DFT results

Crystal & Space group & Theory & Cohesive energy E_coh from diffusion quantum Monte Carlo [eV atom⁻¹] \\
\hline
orthorhombic MgZr2O5 (magnesium zirconium oxide) & Cmcm & diffusion Monte Carlo on cohesion (with LDA's fixed nodes) & 6.94 \\
antiperovskite Mg3AsN & - & diffusion Monte Carlo on cohesion (with LDA's fixed nodes) & 3.32 \\
Ba2SiAs4 & I-42d & diffusion Monte Carlo on cohesion (with LDA's fixed nodes) & 3.73 \\